tetragonal Sr5Pt3 in P4/ncc; r²SCAN; volume of the unit cell 971.5 Å³; number of atoms in the cell 32; volume per atom 30.36 Å³
cubic Ca6TiO8 in Fm-3m; r²SCAN+U; volume of the unit cell 835.8 Å³; number of atoms in the cell 60
SiGe3 in R-3m; SOGGA; volume of the unit cell (hexagonal axes) 522.6 Å³; number of atoms in the cell 24; volume per atom 21.77 Å³
monoclinic Cs4CoNiP4 in C2/m; r²SCAN+rVV10; volume of the unit cell (Z = 2) 582.6 Å³